DFT results

Crystal; Space group; Functional; Result
rocksalt boron monophosphide; -; LDA; "volume of the conventional unit cell (Z = 4) 78.21 Å³; volume per atom 9.776 Å³"
InLiP2Se6; #5; HSE06+D3; volume of the conventional unit cell (Z = 2) 455.0 Å³
Sc3Ru2Zn; P4/mmm; r2SCAN; "volume of the conventional unit cell 102.5 Å³; number of formula units Z 1"
KOH·H2O; #8; r2SCAN+rVV10; "volume of the conventional unit cell 123.0 Å³; number of formula units Z 2; volume per atom 10.25 Å³"
PbCl2-type ThS2; Pnma; r2SCAN; "volume of the conventional unit cell 271.6 Å³; number of atoms in the cell 12; volume per atom 22.63 Å³"
Ta7Ni6Os3B2; Amm2; PBE; "volume of the conventional unit cell 487.4 Å³; number of formula units Z 2"
GaY3Se2; #71; r2SCAN; volume of the conventional unit cell (Z = 2) 295.8 Å³
Nb6YBaCl18; #146; r2SCAN; "volume of the conventional unit cell (hexagonal axes, Z = 3) 1912 Å³; volume per atom 24.51 Å³"
chalcopyrite BeGeP2; -; HSE06+D3; volume of the conventional unit cell (16 atoms) 268.0 Å³
TiBiRu2O6; R3; PBE; "volume of the conventional unit cell (hexagonal axes) 359.4 Å³; number of formula units Z 3; volume per atom 11.98 Å³"
Zn3BaSi; #107; SCAN; volume of the conventional unit cell (Z = 2) 207.3 Å³
HfZr5S6; P-62m; HISS+SOC; "volume of the conventional unit cell 232.6 Å³; number of formula units Z 1"
ZrLiSe2; #164; r2SCAN-L; "volume of the conventional unit cell 80.40 Å³; number of formula units Z 1; volume per atom 20.10 Å³"
Bi2Si2O7; #14; r2SCAN; "volume of the conventional unit cell (22 atoms) 306.5 Å³; volume per atom 13.93 Å³"
PtMoZrHf; #99; SevenNet-0 (machine-learned potential); "volume of the conventional unit cell 74.92 Å³; number of formula units Z 1"
CoPt5Si2Ge; #6; MACE-MPA-0 (machine-learned potential); "volume of the conventional unit cell (9 atoms) 130.9 Å³; volume per atom 14.54 Å³"
AuFe; #166; PBEsol; volume of the conventional unit cell (hexagonal axes, Z = 3) 87.21 Å³
K5RbBr6; #12; MACE-MPA-0+D3(BJ) (machine-learned potential); "volume of the conventional unit cell (Z = 2) 867.3 Å³; volume per atom 36.14 Å³"
Sn6AgCuAu6; #146; PBEsol; volume of the conventional unit cell (hexagonal axes, Z = 3) 928.8 Å³
K2Zn(CN)4; Fd-3m; PBEsol; "volume of the conventional unit cell 1937 Å³; number of atoms in the cell 88"
NbSrNO2; #108; MS-B86bl; "volume of the conventional unit cell 277.6 Å³; number of formula units Z 4"
Sn2LaNaO6; #121; PBEsol; volume of the conventional unit cell (20 atoms) 257.5 Å³
full-Heusler TiFe2Ge; Fm-3m; PBEsol; "volume of the conventional unit cell 186.4 Å³; number of atoms in the cell 16"
SnTiHf; #189; MS-B86bl; "volume of the conventional unit cell (9 atoms) 182.5 Å³; volume per atom 20.28 Å³"
Ag12Zn3Ga; P4/mmm; r2SCAN; "volume of the conventional unit cell 265.4 Å³; number of atoms in the cell 16"
LaCo12; I4/mmm; PET-OMat-S (machine-learned potential); "volume of the conventional unit cell 327.2 Å³; number of formula units Z 2; volume per atom 12.59 Å³"
AlSc2Y2N5; #166; HSE06; "volume of the conventional unit cell (hexagonal axes) 358.4 Å³; number of formula units Z 3; volume per atom 11.95 Å³"
CaMgCdF6; P42nm; r2SCAN; "volume of the conventional unit cell 249.1 Å³; number of atoms in the cell 18"
NpAc2Cs2Se6; #12; r2SCAN+rVV10; "volume of the conventional unit cell 863.9 Å³; number of atoms in the cell 22"
ScAlGa6O12; P1; PBE; volume of the conventional unit cell (20 atoms) 221.8 Å³
Zr2AgSi; P2/m; r2SCAN; "volume of the conventional unit cell 1362 Å³; number of atoms in the cell 72"
IrSiS; #14; r2SCAN+rVV10; "volume of the conventional unit cell 189.8 Å³; number of atoms in the cell 12; volume per atom 15.82 Å³"